Ca2Pt3AgZn4 in P-4m2
functional: DFT (r2SCAN)
compression modulus: 97 GPa

olivine-type CaMnGeO4, 300 K
functional: r2SCAN+U
cubic-to-harmonic force ratio in percent at classical thermal displacements: 16
four-phonon scattering as a percentage of all scattering of heat-carrying phonons: 5
percentage contribution of tunneling to thermal conductivity: 8

MgCo2RhC in P4/mmm
functional: DFT (r2SCAN)
slope of ln(magnetic moment) vs. ln(volume): 1.98
incompressibility K: 170 GPa

ScTi3Co4 in P4/mmm
functional: DFT (r2SCAN)
3d-projected electron count per Sc site in the occupied bands: 2.1
occupied Sc 3d band center relative to the Fermi level: -2.30 eV
3d-projected electron count per Ti site in the occupied bands: 2.9
occupied Ti 3d band center relative to the Fermi level: -2.26 eV
3d-projected electron count per Co site in the occupied bands: 7.8
occupied Co 3d band center relative to the Fermi level: -2.46 eV

CsFeP2O7 in P2_1/c
functional: r2SCAN+U
average spin moment per Fe atom including induced moments: 5 μB

Ag2MnCr2Se6 in C2/m, (13-1) surface, ending in AgSe3 over MnCr2
functional: DFT (r2SCAN)
tensile surface stress τ averaged over in-plane directions: 0.3 N/m

Mg3Au2Ga in P4/mmm
functional: DFT (r2SCAN)
400–700 nm absorption cross section per volume of a sphere in water in the small-particle limit: 10 μm²/μm³
700–1350 nm absorption cross section per volume of a sphere in water in the small-particle limit: 1.1 μm²/μm³

Ta4Ni7Ir in C2/m
functional: DFT-PBEsol
V/N: 13 Å³ per atom

RbBe2P3O10 in C2/c, substitutional N impurity at the O site, crystallographic site 8f, atomic coordinates (0.05, 0.27, 0.65)
functional: r2SCAN with HSE06 band edges
unpaired electron number in the q = +1 state: 0.00
unpaired electron number in the q = 0 state: 1
unpaired electron number in the q = -1 state: 0.00

KTi8O8N4 in P-3m1
functional: DFT (r2SCAN)
formation energy: -2.6 eV/atom

La2Y3 in R-3m
functional: DFT (r2SCAN)
d_NN(Y–Y): 3.59 angstrom
nearest-neighbour La–Y distance: 3.67 angstrom

Ta/AlGaAs2 (110) interface
functional: r2SCAN with HSE06 band edges
remark: this method failed a lab check: a barrier's change between two contacts on one III–V crystal; this method failed a lab check: a barrier's change between two nitrides or other such compounds on Si or Ge
electron Schottky barrier: 0.843 eV
hole Schottky barrier: 0.896 eV

CaAu2Al in R-3m
functional: rev-vdW-DF2
remark: doubtful: it includes the strain energy of another functional's geometry
formation energy: -0.7 eV/atom

KAuS5 in Ibam
functional: DFT (r2SCAN)
energy above the hull (EAH): 0.0 meV/atom
cohesive energy per atom: 3.13 eV/atom
density: 3.67 g/cm³
formation energy per atom including spin-orbit coupling: -0.405 eV/atom

ScCoSi3 in Cmmm
functional: DFT (r2SCAN)
interband contribution to ε_2 at 3 eV: 17
interband contribution to ε_2 at 5 eV: 13

Ba2NdWO6 in C2/m
functional: r2SCAN+U
m*_DOS (electrons): 1.7 m0
effective density of states in the conduction band at room temperature: 5.6e+19 per cm³
spacing of the two lowest conduction bands in the spin channel of the CBM: 0.15 eV
hole effective mass: 3.2 m0
density of states effective mass of holes: 4.2 m0
N_v at room temperature: 2.1e+20 per cm³